Simulation summary

C1 O1 Ti2(0001) (No. 160), terminated by a half-occupied layer of O, with Ti beneath by DFT (r2SCAN) → average surface energy of the two slab faces 1.93 J/m², directionally averaged mean tensile surface stress f -1.4 N/m
IrGe4 (iridium germanide) (No. 152), (0001) surface plane, terminated by 2 Ge, with Ge beneath and, on the other side, Ge-terminated, with Ir beneath by DFT (r2SCAN) → average surface energy of the two slab faces 1.34 J/m², directionally averaged mean tensile surface stress f 0.5 N/m
Mg-Au-Zn compound Mg2Au3Zn (No. 123), (100) surface plane, Mg2Zn-terminated, with 3 Au beneath and, on the other side, terminated by 3 Au, with Mg2Zn beneath by DFT (r2SCAN) → average surface energy of the two slab faces 1.24 J/m², directionally averaged mean tensile surface stress f 0.9 N/m
La-Pt-Au compound La4PtAu3 (No. 25), (010) surface plane, La2Au2-terminated, with La2PtAu beneath and, on the other side, La2PtAu-terminated, with La2Au2 beneath by DFT (r2SCAN) → average surface energy of the two slab faces 0.97 J/m², directionally averaged mean tensile surface stress f 1.0 N/m
S27 Sb17(001) (No. 1), terminated by 2 S (out of 3 S), with 3 Sb beneath and, on the other side, terminated by S (out of 3 S), with Sb beneath by r2SCAN+rVV10 → average surface energy of the two slab faces 0.28 J/m², directionally averaged mean tensile surface stress f -0.1 N/m
Pd2PbBi (Cm), (11-1) surface, ending in Pb over Pd and, on the other side, ending in Bi over Pd by DFT (r2SCAN) → average surface energy of the two slab faces 0.68 J/m², directionally averaged mean tensile surface stress f 1.1 N/m
MnFe2Ge2 (manganese iron germanide) (No. 51), (101) surface plane, terminated by a half-occupied layer of Ge, with MnFe beneath and, on the other side, terminated by a half-occupied layer of Ge, with Ge and Fe beneath by DFT (r2SCAN) → average surface energy of the two slab faces 1.51 J/m², directionally averaged mean tensile surface stress f 0.8 N/m
CaCo2GeSi (I4mm), (101) surface, ending in Co over Ge and, on the other side, ending in Ca over Co by DFT (r2SCAN) → average surface energy of the two slab faces 1.91 J/m², directionally averaged mean tensile surface stress f 0.8 N/m